Calculated properties

HSE12s run on PuPt3 (Pm-3m) (remark: doubtful) finished: conventional cell volume = 69.88 Å³, number of atoms in the cell = 4, volume per atom = 17.47 Å³
r²SCAN+D4 run on quartz (silicon dioxide) (P3221) finished: conventional cell volume = 111.8 Å³, number of atoms in the cell = 9
rev-vdW-DF2 run on PSBr (Pbcm) finished: conventional cell volume (Z = 4) = 364.9 Å³
MACE-MPA-0 (machine-learned potential) run on Sr2GeS4 (P21/m) finished: conventional cell volume = 365.1 Å³, number of formula units Z = 2, volume per atom = 26.08 Å³
DFT (r2SCAN) run on LiPd2H2 (Immm) finished: conventional cell volume (10 atoms) = 96.10 Å³, volume per atom = 9.610 Å³
hybrid DFT (HSE06) run on aluminium selenide (Al2Se3) (Cc) finished: conventional cell volume (Z = 4) = 509.2 Å³
SevenNet-l3i5 (machine-learned potential) run on CuAl4 (R-3m) finished: conventional cell volume (hexagonal axes, Z = 3) = 228.2 Å³
DFT (r2SCAN) run on aluminum antimonide (AlSb) (F-43m) finished: conventional cell volume (Z = 4) = 236.4 Å³